Calculated properties

Within PET-OMat-S (machine-learned potential), beta1-Cu3Al (Fm-3m) (remark: without LO-TO splitting) is found to have a highest-frequency Γ mode without LO–TO splitting of 285 cm⁻¹.
Within LDA, tetragonal TiRb₂Cl₄Br₂ (I4/mmm) (remark: without LO-TO splitting) is found to have a highest-frequency Γ mode without LO–TO splitting of 347 cm⁻¹.
Within WC, hexagonal AlCsSi (P6̄m2) (remark: without LO-TO splitting) is found to have a highest-frequency Γ mode without LO–TO splitting of 429 cm⁻¹.
Within r2SCAN+rVV10, tetragonal CdKSb (P4/nmm) (remark: without LO-TO splitting) is found to have a highest-frequency Γ mode without LO–TO splitting of 150 cm⁻¹.
Within r2SCAN, monoclinic CaGe₄O₉ (C2) (remark: without LO-TO splitting) is found to have a highest-frequency Γ mode without LO–TO splitting of 904 cm⁻¹.
tetragonal PtIrZr₄ (P4/mcc) was studied in PBEsol (remark: without LO-TO splitting), where its highest-frequency Γ mode without LO–TO splitting equals 226 cm⁻¹.
Within r2SCAN+rVV10, monoclinic AlBN₂ (Pm) (P = 5 GPa) (remark: without LO-TO splitting) is found to have a highest-frequency Γ mode without LO–TO splitting of 1394 cm⁻¹.
orthorhombic Li₂OHI (Pnma) was studied in r2SCAN (remark: without LO-TO splitting), where its highest-frequency Γ mode without LO–TO splitting equals 3692 cm⁻¹.
Within SevenNet-0 (machine-learned potential), KLiNb2S6 (R3) (remark: without LO-TO splitting) is found to have a highest-frequency Γ mode without LO–TO splitting of 385 cm⁻¹.
Pt4GeSi (P4/mmm) was studied in HSE06 (remark: without LO-TO splitting), where its highest-frequency Γ mode without LO–TO splitting equals 388 cm⁻¹.
monoclinic AuKTeSe₂ (C2/c) was studied in PBEsol (remark: without LO-TO splitting), where its highest-frequency Γ mode without LO–TO splitting equals 230 cm⁻¹.
Ru2Al3 (I4/mmm) (+2% uniaxial strain along [100], other dimensions held) was studied in PET-OMat-S (machine-learned potential) (remark: without LO-TO splitting), where its highest-frequency Γ mode without LO–TO splitting equals 383 cm⁻¹.